Calculated properties

[DFT-r2SCAN] RbCr2NS2 (P4/mmm, no. 123): formation energy from the elements = -0.97 eV per atom